Task: estimate the r2SCAN shifted to the HSE06 gap + SOC result for Rb5I4Cl (space group Immm).
Answer: static refractive index n(0) 1.68, high-frequency relative permittivity 2.81, index of refraction n for 589 nm light 1.71, double refraction at long wavelengths 0.004, 589 nm birefringence 0.005 and reciprocal dispersive power 28

Task: estimate the r2SCAN+rVV10 shifted to the HSE06 gap result for BeSc6Br10 (space group P-1).
Answer: static refractive index n(0) 3.64, high-frequency relative permittivity 13.2, index of refraction n for 589 nm light 1.69, double refraction at long wavelengths 1.216, 589 nm birefringence 0.274 and direct absorption edge (α = 1 μm⁻¹) 0.61 eV

Task: estimate the r2SCAN+U shifted to the HSE06 gap result for Ca2BiCrO6 (space group Cmc21).
Answer: static refractive index n(0) 2.00, high-frequency relative permittivity 3.99, index of refraction n for 589 nm light 2.06, double refraction at long wavelengths 0.111, 589 nm birefringence 0.130 and direct absorption edge (α = 1 μm⁻¹) 2.56 eV

Q: What does r2SCAN shifted to the HSE06 gap + SOC give for Sb3AsTe6 (space group P21/m)?
A: The static refractive index n(0) is 5.32, the high-frequency relative permittivity is 28.3, the index of refraction n for 589 nm light is 4.69, the double refraction at long wavelengths is 1.319, the 589 nm birefringence is 0.979 and the direct absorption edge (α = 1 μm⁻¹) is 0.46 eV.

Q: What does r2SCAN shifted to the HSE06 gap give for NaGa(SeO3)2 (space group Pnma)?
A: The static refractive index n(0) is 1.85, the high-frequency relative permittivity is 3.43, the index of refraction n for 589 nm light is 1.88, the double refraction at long wavelengths is 0.111, the 589 nm birefringence is 0.121 and the reciprocal dispersive power is 37.

Task: estimate the r2SCAN shifted to the HSE06 gap result for K3BeH5 (space group I4/mcm).
Answer: static refractive index n(0) 1.61, high-frequency relative permittivity 2.60, index of refraction n for 589 nm light 1.64, double refraction at long wavelengths 0.010, 589 nm birefringence 0.011 and reciprocal dispersive power 29

Q: What does r2SCAN shifted to the HSE06 gap give for Ca2MgAsP (space group Cmc2_1)?
A: The static refractive index n(0) is 2.71, the high-frequency relative permittivity is 7.36, the index of refraction n for 589 nm light is 3.08, the double refraction at long wavelengths is 0.018, the 589 nm birefringence is 0.025 and the direct absorption edge (α = 1 μm⁻¹) is 2.26 eV.

Task: estimate the r2SCAN+U+rVV10 shifted to the HSE06 gap result for NiFe2Br8 (space group C2/m).
Answer: static refractive index n(0) 2.07, high-frequency relative permittivity 4.29, index of refraction n for 589 nm light 2.25, double refraction at long wavelengths 0.176, 589 nm birefringence 0.269 and reciprocal dispersive power 5.6

Task: estimate the r2SCAN+rVV10 shifted to the HSE06 gap result for RbUOS2 (space group P2_1/m).
Answer: static refractive index n(0) 2.03, high-frequency relative permittivity 4.11, index of refraction n for 589 nm light 2.10, double refraction at long wavelengths 0.238, 589 nm birefringence 0.285 and reciprocal dispersive power 20

Task: estimate the r2SCAN shifted to the HSE06 gap result for LiNbO3-type ZnSnO3.
Answer: static refractive index n(0) 1.97, high-frequency relative permittivity 3.90, index of refraction n for 589 nm light 2.02, double refraction at long wavelengths 0.034, 589 nm birefringence 0.034 and reciprocal dispersive power 29

Task: estimate the r2SCAN+U shifted to the HSE06 gap result for hulsite (Fe3O2(BO3)).
Answer: static refractive index n(0) 2.28, high-frequency relative permittivity 5.18, index of refraction n for 589 nm light 1.98, double refraction at long wavelengths 0.565, 589 nm birefringence 0.597 and direct absorption edge (α = 1 μm⁻¹) 1.07 eV

Task: estimate the r2SCAN+rVV10 shifted to the HSE06 gap result for KTlPaCl6 (space group P-31c).
Answer: static refractive index n(0) 1.67, high-frequency relative permittivity 2.80, index of refraction n for 589 nm light 1.70, double refraction at long wavelengths 0.027, 589 nm birefringence 0.028 and reciprocal dispersive power 41

Q: What does r2SCAN shifted to the HSE06 gap + SOC give for Tl2ThI2Br4 (space group C2/m)?
A: The static refractive index n(0) is 2.08, the high-frequency relative permittivity is 4.33, the index of refraction n for 589 nm light is 2.17, the double refraction at long wavelengths is 0.041, the 589 nm birefringence is 0.051 and the reciprocal dispersive power is 17.

Q: What does r2SCAN+rVV10 shifted to the HSE06 gap give for C22H27CoO6Ti (space group P1)?
A: The static refractive index n(0) is 1.77, the high-frequency relative permittivity is 3.13, the index of refraction n for 589 nm light is 1.82, the double refraction at long wavelengths is 0.062, the 589 nm birefringence is 0.075 and the reciprocal dispersive power is 22.

Task: estimate the r2SCAN shifted to the HSE06 gap result for TaVIr2Ge2 (space group Pm).
Answer: static refractive index n(0) 4.18, high-frequency relative permittivity 17.5, index of refraction n for 589 nm light 5.78, double refraction at long wavelengths 0.035, 589 nm birefringence 0.288 and direct absorption edge (α = 1 μm⁻¹) 1.89 eV

Q: What does r2SCAN+rVV10 shifted to the HSE06 gap give for GaGeI (space group Cmcm)?
A: The static refractive index n(0) is 3.02, the high-frequency relative permittivity is 9.15, the index of refraction n for 589 nm light is 2.92, the double refraction at long wavelengths is 0.604, the 589 nm birefringence is 0.325 and the direct absorption edge (α = 1 μm⁻¹) is 0.97 eV.